Calculated properties

PBEsol run on Na3BaSr2P3 (Amm2) finished: unit-cell volume (Z = 2) = 461.4 Å³, volume per atom = 25.63 Å³
PBEsol run on ZnAg2SiS2TeSe (P1, no. 1) finished: volume of the conventional unit cell = 182.4 Å³, number of atoms in the cell = 8, volume per atom = 22.80 Å³
PET-OMat-S (machine-learned potential) run on Ni2In-type Co2Ge finished: volume of the unit cell = 69.45 Å³, number of formula units Z = 2
PBEsol run on GaZnAu4Sc2 (P4/mmm, no. 123) finished: cell volume = 137.0 Å³, number of formula units Z = 1
PBEsol run on MgScCu (I4mm) finished: cell volume = 110.2 Å³, number of atoms in the cell = 6
PET-MAD-S 1.6 (machine-learned potential) run on MoNbTi2C4 (P2/m, no. 10) finished: unit-cell volume (Z = 1) = 83.80 Å³
TM run on Mg2RuIn (P63/mmc) finished: cell volume V (Z = 2) = 152.5 Å³
PBEsol run on In2ZnSe4 (Ama2, no. 40) finished: volume of the unit cell = 739.4 Å³, number of formula units Z = 4
WC run on YZrCu2 (Fm-3m) finished: unit-cell volume = 290.0 Å³, number of atoms in the cell = 16, volume per atom = 18.13 Å³
r2SCAN+rVV10 run on Na2SO3 (P-3) finished: cell volume = 152.6 Å³, number of atoms in the cell = 12
r2SCAN run on AuZr2N (Cmcm, no. 63) finished: conventional cell volume = 256.5 Å³, number of formula units Z = 4, volume per atom = 16.03 Å³
r2SCAN+rVV10 run on AuLaSbS (R-3m, no. 166) finished: unit cell volume (hexagonal axes) = 639.1 Å³, number of atoms in the cell = 24